r²SCAN with HSE06 band edges predicts that yttrium-site zirconium in C₃N₆Y₂ (R3̄c, #167) has a no. of unpaired e⁻ (charge +1) of 0.00, a no. of unpaired e⁻ (charge 0) of 1, a no. of unpaired e⁻ (charge -1) of 0.00, a no. of unpaired e⁻ (charge -2) of 1 and a no. of unpaired e⁻ (charge -3) of 0.00.
r²SCAN+rVV10 with HSE06 band edges predicts that lanthanum-site zirconium in CuLa₃Se₇Sn (P6₃, #173) has a no. of unpaired e⁻ (charge +1) of 0.00, a no. of unpaired e⁻ (charge 0) of 1 and a no. of unpaired e⁻ (charge -1) of 0.00.
r²SCAN+rVV10 with HSE06 band edges gives Zn vacancy in Zn4TeSe3 (R3m) (site 3a at 0 0 0) (remark: further charges may be stable) a no. of unpaired e⁻ (charge -1) of 1 and a no. of unpaired e⁻ (charge -2) of 0.00.
r²SCAN with HSE06 band edges predicts that oxygen-site nitrogen in CdMgO₂ (R3̄m, #166) has a no. of unpaired e⁻ (charge +1) of 2, a no. of unpaired e⁻ (charge 0) of 1 and a no. of unpaired e⁻ (charge -1) of 0.00.
r²SCAN with HSE06 band edges gives the oxygen vacancy in Au₂BaO₄ (I4₁/a, #88) a no. of unpaired e⁻ (charge 0) of 0.00, a no. of unpaired e⁻ (charge -1) of 1 and a no. of unpaired e⁻ (charge -2) of 0.00.
r²SCAN+rVV10 with HSE06 band edges gives fluorine-site oxygen in AgC₆F₅ (Cmcm, #63) (site 8g at 0.24 0.4 0.25) a no. of unpaired e⁻ (charge 0) of 1 and a no. of unpaired e⁻ (charge -1) of 0.00.
r²SCAN with HSE06 band edges gives indium-site zinc in CuInMg₂S₄ (I4̄2m, #121) (remark: further charges may be stable) a no. of unpaired e⁻ (charge 0) of 1 and a no. of unpaired e⁻ (charge -1) of 0.00.
r²SCAN with HSE06 band edges predicts that interstitial oxygen in La₂O₅Zn₂ (Pnma, #62) (remark: further charges may be stable) has a no. of unpaired e⁻ (charge 0) of 0.00, a no. of unpaired e⁻ (charge -1) of 1 and a no. of unpaired e⁻ (charge -2) of 0.00.
r²SCAN with HSE06 band edges predicts that antisite barium on the zirconium sublattice in BaO₃Zr (I4/mcm, #140) has a no. of unpaired e⁻ (charge +3) of 1, a no. of unpaired e⁻ (charge +2) of 0.00, a no. of unpaired e⁻ (charge 0) of 0.00 and a no. of unpaired e⁻ (charge -2) of 0.00.
r²SCAN with HSE06 band edges predicts that N on P's site in β-CdP2 (P43212) (site 8b at 0.02 0.02 0.63) has a no. of unpaired e⁻ (charge +1) of 1 and a no. of unpaired e⁻ (charge 0) of 0.00.
r²SCAN with HSE06 band edges gives oxygen-site chlorine in orthorhombic La₂O₅Ti (site 4c at 0.26 0.25 0.38) a no. of unpaired e⁻ (charge +1) of 0.00, a no. of unpaired e⁻ (charge 0) of 1 and a no. of unpaired e⁻ (charge -1) of 0.00.
r²SCAN with HSE06 band edges gives oxygen-site fluorine in Au₂O₃ (Fdd2, #43) (site 8a at 0 0 0.06) a no. of unpaired e⁻ (charge +1) of 0.00 and a no. of unpaired e⁻ (charge 0) of 1.